Simulation summary

ScRuSi2 [Pnma] was studied in r2SCAN, where its shear elastic modulus equals 80.1 GPa, its E equals 201 GPa, its Poisson's ratio ν equals 0.26, its D_calc equals 5.44 g/cm3, its bulk modulus equals 137 GPa and its universal anisotropic index equals 0.21.

Sc5ZrN4 [C2/m] was studied in r2SCAN, where its shear elastic modulus equals 99 GPa and its E equals 244 GPa.

Within r2SCAN+rVV10, C8H7NdO9 [P-1] is found to have a shear elastic modulus of 21.7 GPa, an E of 55.0 GPa, a Poisson's ratio ν of 0.27, a D_calc of 2.74 g/cm3, a bulk modulus of 38.5 GPa and a universal anisotropic index of 1.8.

Sc2SeS [R3m] was studied in r2SCAN, where its shear elastic modulus equals 61.9 GPa, its E equals 153 GPa, its Poisson's ratio ν equals 0.24, its D_calc equals 4.39 g/cm3, its bulk modulus equals 97.0 GPa and its universal anisotropic index equals 0.18.

Within r2SCAN, Ba4Pd3Au [Pmm2] is found to have a shear elastic modulus of 14.8 GPa, an E of 38.7 GPa, a Poisson's ratio ν of 0.31, a D_calc of 7.03 g/cm3, a bulk modulus of 33.3 GPa and a universal anisotropic index of 0.23.

Within r2SCAN+U, BaVO3 [C2221] is found to have a shear elastic modulus of 65 GPa and an E of 166 GPa.

Experimentally, PbZrO3 (Pbam) has a density of 8.3 g/cm³ and a bulk modulus of 102 GPa. PbZrO3 [P21/c] was studied in r2SCAN, where its shear elastic modulus equals 41.3 GPa, its E equals 108 GPa, its Poisson's ratio ν equals 0.30, its D_calc equals 7.66 g/cm3, its bulk modulus equals 90.0 GPa and its universal anisotropic index equals 1.3.

Ba2Ti6O11N2 [Cm] was studied in r2SCAN, where its shear elastic modulus equals 73.3 GPa, its E equals 188 GPa, its Poisson's ratio ν equals 0.28, its D_calc equals 4.73 g/cm3, its bulk modulus equals 139 GPa and its universal anisotropic index equals 0.58.

Measurements on Pr4As3 (I-43d) find a density of 7.196 g/cm³ (anti-Th3P4 type, X-ray diffraction). Pr4As3 [I-43d] was studied in r2SCAN+rVV10, where its shear elastic modulus equals 34.3 GPa, its E equals 89.1 GPa, its Poisson's ratio ν equals 0.30, its D_calc equals 7.03 g/cm3, its bulk modulus equals 74.1 GPa and its universal anisotropic index equals 0.29.

Within r2SCAN, Sc3MgO [Pm-3m] is found to have a shear elastic modulus of 68 GPa and an E of 162 GPa.

Within r2SCAN, La3Mg3Ir2Au [P-62m] is found to have a shear elastic modulus of 27.3 GPa, an E of 73.3 GPa, a Poisson's ratio ν of 0.34, a D_calc of 8.53 g/cm3, a bulk modulus of 76.9 GPa and a universal anisotropic index of 0.27.

BaSrCaMg [P4mm] was studied in r2SCAN, where its shear elastic modulus equals 7.5 GPa, its E equals 19.4 GPa, its Poisson's ratio ν equals 0.29, its D_calc equals 2.62 g/cm3, its bulk modulus equals 15.1 GPa and its universal anisotropic index equals 5.7.

RhTi4S8 [C2/m] was studied in r2SCAN, where its shear elastic modulus equals 49.5 GPa, its E equals 122 GPa, its Poisson's ratio ν equals 0.24, its D_calc equals 3.96 g/cm3, its bulk modulus equals 76.5 GPa and its universal anisotropic index equals 0.25.

Ba8Ti3Ta4O24 [P-3m1] was studied in r2SCAN, where its shear elastic modulus equals 80 GPa and its E equals 203 GPa.

Within r2SCAN, RuZnSn4 [I4/mcm] is found to have a shear elastic modulus of 51.3 GPa, an E of 130 GPa, a Poisson's ratio ν of 0.26, a D_calc of 8.48 g/cm3, a bulk modulus of 90.8 GPa and a universal anisotropic index of 0.38.

LaZn2Si2 [P4/nmm] was studied in r2SCAN, where its shear elastic modulus equals 42.5 GPa, its E equals 109 GPa, its Poisson's ratio ν equals 0.29, its D_calc equals 5.77 g/cm3, its bulk modulus equals 84.4 GPa and its universal anisotropic index equals 0.24.

Within r2SCAN, Ga3AlN4 [I-42m] is found to have a shear elastic modulus of 117 GPa and an E of 293 GPa.

BaPd2O3 [I41/amd] was studied in r2SCAN, where its shear elastic modulus equals 30.1 GPa, its E equals 82.7 GPa, its Poisson's ratio ν equals 0.37, its D_calc equals 6.99 g/cm3, its bulk modulus equals 103 GPa and its universal anisotropic index equals 1.8.

Ba2Ir3O8 [C2/m] was studied in r2SCAN, where its shear elastic modulus equals 34.3 GPa, its E equals 94.0 GPa, its Poisson's ratio ν equals 0.37, its D_calc equals 8.27 g/cm3, its bulk modulus equals 115 GPa and its universal anisotropic index equals 2.2.

Within r2SCAN, Fe5Co2 [P-1] is found to have a shear elastic modulus of 101 GPa, an E of 260 GPa, a Poisson's ratio ν of 0.28, a D_calc of 8.23 g/cm3, a bulk modulus of 196 GPa and a universal anisotropic index of 0.54.

calcium-ferrite-type CaGa2O4 was studied in r2SCAN, where its shear elastic modulus equals 103 GPa, its E equals 261 GPa, its Poisson's ratio ν equals 0.27, its D_calc equals 5.63 g/cm3, its bulk modulus equals 189 GPa and its universal anisotropic index equals 0.07.

Within r2SCAN, RbCO2N4 [C2/c] is found to have a shear elastic modulus of 7.9 GPa, an E of 21.1 GPa, a Poisson's ratio ν of 0.33, a D_calc of 2.71 g/cm3, a bulk modulus of 18.5 GPa and a universal anisotropic index of 1.8.

Within r2SCAN, Co2Rh [Fd-3m] is found to have a shear elastic modulus of 100 GPa and an E of 262 GPa.

Within r2SCAN, NiAs-type ScTe is found to have a shear elastic modulus of 37 GPa and an E of 95 GPa.